Calculated properties

Compound	Symmetry	Functional	Result
Ni3Hf	R-3m, No. 166	r²SCAN	cell volume (hexagonal axes, Z = 9) 452.9 Å³
CdZnAl4O8	R3m	HSE06	cell volume V (hexagonal axes) 422.2 Å³; number of formula units Z 3; volume per atom 10.05 Å³
Ga2MgAs2	P2/m, No. 10	r²SCAN	unit cell volume (20 atoms) 419.6 Å³; volume per atom 20.98 Å³
In5RhCe	P4/mmm, No. 123	BEEF-vdW	unit-cell volume 173.1 Å³; number of formula units Z 1; volume per atom 24.73 Å³
V4BaP4	Cmce, No. 64	PBE	cell volume V (36 atoms) 644.0 Å³; volume per atom 17.89 Å³
MgOF	C2/m, No. 12	SevenNet-0 (machine-learned potential)	conventional cell volume 121.7 Å³; number of formula units Z 4
MoSi3C4	P3m1	GFN1-xTB (tight binding)	unit cell volume (Z = 1) 95.91 Å³
NdPd6Pb	P4/mmm	r²SCAN	unit-cell volume (16 atoms) 280.0 Å³; volume per atom 17.50 Å³
Li2TaNbO6	R-3	PBEsol	unit cell volume (hexagonal axes, 30 atoms) 316.6 Å³
LiCd2	Cmcm	r²SCAN	cell volume 230.5 Å³; number of atoms in the cell 12
C12H10N4O2	P21/c	r2SCAN+rVV10	volume of the unit cell 495.6 Å³; number of atoms in the cell 56
Rb3ThPu2Se6	C2/m	r2SCAN+rVV10	unit-cell volume (24 atoms) 774.2 Å³; volume per atom 32.26 Å³